Calculated properties

crystal  symmetry  theory  remark  total magnetic moment [μB per formula unit]
iridarsenite (IrAs2)  P21/c  r²SCAN  -  0.00
Os2SbAsTe2  #4  r²SCAN  -  0.00
barium magnesium bismuth fluoride (BaMgBiF)  #129  r²SCAN  -  0.00
Mn2GaAlSn2  P4mm  LDA  doubtful: the result may owe much to the strain of another method's geometry; another spin order may be lower  4.44
Ti2B2N  #166  r²SCAN  -  0.00
double perovskite calcium orthotellurate  -  r²SCAN  -  0.00
BiSbIBr  C2/m  r²SCAN+D4  -  0.00
Fe2Pd8Te  C2/m  r²SCAN  -  8.34
scandium nickel germanide (ScNi6Ge4)  #166  r²SCAN  the magnetic order is undecided  0.95
FeAsO3  #12  r²SCANh  -  0.00
titanium gold antimonide (Ti6AuSb)  #200  r²SCAN  the magnetic order is undecided  0.00
Ti-W-Tc compound Ti2W4Tc  #38  r²SCAN  -  0.00